DFT results

NaBH4 in P42/nmc was studied in AM05 (remark: in the model cell's axes, which needn't be the real crystal's), where its elastic tensor component C11 equals 34.8 GPa, its elastic tensor component C12 equals 5.4 GPa, its elastic tensor component C13 equals 10.8 GPa, its elastic tensor component C33 equals 36.7 GPa, its elastic tensor component C44 equals 9.2 GPa and its elastic tensor component C66 equals 6.2 GPa.
Mo2 Np1 O6 in P4_2/mnm, no. 136 was studied in r2SCAN+U, where its calculated electronic band gap equals 0.24 eV.